Calculated properties

half-Heusler BiPdY
functional: SCAN
unit cell volume (Z = 4): 295.5 Å³

Pd2TiZrSi2 (space group I-4, No. 82)
functional: PET-OMat-S (machine-learned potential)
unit cell volume: 443.5 Å³
number of formula units Z: 4

BaCoGe2O6 (space group I4/m)
functional: r2SCAN+U
unit cell volume: 621.2 Å³
number of formula units Z: 4

SnNi5 (space group Cmmm, No. 65)
functional: r²SCAN
unit cell volume (Z = 2): 141.9 Å³
volume per atom: 11.82 Å³